First-principles data

Q: What does LDA give for MnRhNiGa (space group Pmmm)?
A: The volume is 12.3 Å³ per atom.

Task: estimate the r2SCAN result for Ti6CoGa2 (space group P-62m).
Answer: bulk modulus 127 GPa